compound  space group  case  functional  energy difference ΔE with respect to the unstrained lattice [meV atom⁻¹]  σ_uniaxial (tensile > 0) [GPa]
ScGe₂ (scandium digermanide)  Cmcm  +1.2% uniaxial strain along [001]  PET-OMAD-S (machine-learned potential)  0.932  1.443